Compound; Space group; System; Theory; Remark; Result
Ni2Pd6B; Fm-3m; double counting: fixed, bands: pbesol, kelvin: 600; PBEsol+DMFT at 600 K with a fixed double counting, paramagnetic; -; "band gap of the paramagnetic state from DMFT 0.0 eV; largest persistent on-site moment along one axis in the paramagnetic DMFT solution 0.80 Bohr magnetons; maximum root-mean-square z component of the instantaneous local moment in DMFT 1.08 Bohr magnetons"
CaFeC2; Amm2; double counting: fixed, bands: r2scan, kelvin: 600; r²SCAN+DMFT at 600 K with a fixed double counting, paramagnetic; -; "band gap of the paramagnetic state from DMFT 0.0 eV; largest persistent on-site moment along one axis in the paramagnetic DMFT solution 0.86 Bohr magnetons; maximum root-mean-square z component of the instantaneous local moment in DMFT 1.92 Bohr magnetons"
NiFe2Se3; Pmmn; double counting: fixed, kelvin: 600; PBEsol+DMFT at 600 K with a fixed double counting, paramagnetic; -; "band gap of the paramagnetic state from DMFT 0.0 eV; long-time local moment from DMFT 1.80 Bohr magnetons; DMFT local moment μ_loc (instantaneous) 2.45 Bohr magnetons"
Nd2Fe15Al2; R-3m; -; r²SCAN+DMFT at 600 K with a fixed double counting, paramagnetic; "4f levels left out; 4f moments left out"; "band gap of the paramagnetic state from DMFT 0.0 eV; maximum root-mean-square z component of the instantaneous local moment in DMFT 2.23 Bohr magnetons; largest persistent on-site moment along one axis in the paramagnetic DMFT solution 1.48 Bohr magnetons"
ZnTi2Se4; Fd-3m; double counting: fixed, bands: pbesol, kelvin: 600; PBEsol+DMFT at 600 K with a fixed double counting, paramagnetic; -; "band gap of the paramagnetic state from DMFT 0.0 eV; DMFT quasiparticle mass enhancement m*/m_b 1.79; DMFT Sommerfeld coefficient C_el/T per formula unit 37.6 mJ/(mol K²); largest persistent on-site moment along one axis in the paramagnetic DMFT solution 0.63 Bohr magnetons; maximum root-mean-square z component of the instantaneous local moment in DMFT 1.57 Bohr magnetons"
RuOs2O6; P42/mnm; double counting: following, bands: pbesol, kelvin: 600; PBEsol+DMFT at 600 K, paramagnetic; -; "band gap of the paramagnetic state from DMFT 0.0 eV; DMFT quasiparticle mass enhancement m*/m_b 1.05; DMFT Sommerfeld coefficient C_el/T per formula unit 15.9 mJ/(mol K²); largest persistent on-site moment along one axis in the paramagnetic DMFT solution 0.17 Bohr magnetons; maximum root-mean-square z component of the instantaneous local moment in DMFT 1.37 Bohr magnetons"
Ba2FeN; I4/mcm; double counting: fixed, bands: r2scan, kelvin: 600; r²SCAN+DMFT at 600 K with a fixed double counting, paramagnetic; -; "band gap of the paramagnetic state from DMFT 0.0 eV; largest persistent on-site moment along one axis in the paramagnetic DMFT solution 2.11 Bohr magnetons; maximum root-mean-square z component of the instantaneous local moment in DMFT 2.44 Bohr magnetons"
Zr2TaFe6; P-3m1; double counting: fixed, bands: r2scan, kelvin: 600; r²SCAN+DMFT at 600 K with a fixed double counting, paramagnetic; -; "band gap of the paramagnetic state from DMFT 0.0 eV; largest persistent on-site moment along one axis in the paramagnetic DMFT solution 0.63 Bohr magnetons; maximum root-mean-square z component of the instantaneous local moment in DMFT 1.89 Bohr magnetons"
Mo3Fe; Pm-3n; double counting: fixed, bands: r2scan, kelvin: 600; r²SCAN+DMFT at 600 K with a fixed double counting, paramagnetic; -; band gap of the paramagnetic state from DMFT 0.0 eV
NiPd4Cu3; Im-3m; double counting: fixed, bands: r2scan, kelvin: 600; r²SCAN+DMFT at 600 K with a fixed double counting, paramagnetic; -; "band gap of the paramagnetic state from DMFT 0.0 eV; largest persistent on-site moment along one axis in the paramagnetic DMFT solution 0.53 Bohr magnetons; maximum root-mean-square z component of the instantaneous local moment in DMFT 1.04 Bohr magnetons"
Nb3Mn5Al2; I4/m; double counting: fixed, bands: r2scan, kelvin: 600; r²SCAN+DMFT at 600 K with a fixed double counting, paramagnetic; -; "band gap of the paramagnetic state from DMFT 0.0 eV; largest persistent on-site moment along one axis in the paramagnetic DMFT solution 0.98 Bohr magnetons; maximum root-mean-square z component of the instantaneous local moment in DMFT 2.14 Bohr magnetons"
Nb2MnAl5; P4/nmm; double counting: fixed, bands: r2scan, kelvin: 600; r²SCAN+DMFT at 600 K with a fixed double counting, paramagnetic; -; "band gap of the paramagnetic state from DMFT 0.0 eV; largest persistent on-site moment along one axis in the paramagnetic DMFT solution 2.50 Bohr magnetons; maximum root-mean-square z component of the instantaneous local moment in DMFT 3.05 Bohr magnetons"